DFT results

Within PET-MAD-S 1.6 (machine-learned potential), SrMg2PtPb in Fmm2 is found to have a cell volume V (20 atoms) of 504.8 Å³.